DFT results

At the r²SCAN level, the 119Sn Mössbauer spectrum of intermetallic Y₂Zn₃Sn (space group No. 69) shows an isomer shift at Sn nuclei (CaSnO₃ or SnO₂ standard) of 1.71 mm/s, a quadrupolar splitting for Sn of -0.18 mm/s, a principal EFG component Vzz at the Sn site of 2.14 ×10²¹ V/m² and a Sn-site field-gradient asymmetry parameter of 0.23.
According to r²SCAN, the 119Sn Mössbauer spectrum of Sr3Rh4Sn4 (space group I-43m) has an isomer shift at Sn nuclei (CaSnO₃ or SnO₂ standard) of 1.82 mm/s, a quadrupolar splitting for Sn of 1.42 mm/s, a principal EFG component Vzz at the Sn site of -17.1 ×10²¹ V/m² and a Sn-site field-gradient asymmetry parameter of 0.00.